- AlZnNOF₆ (Pnma, #62), element: N: BSE on r²SCAN BSE core-exciton binding energy of the first N K-edge peak 8.1 eV, N K-edge linear dichroism 24.09 Mb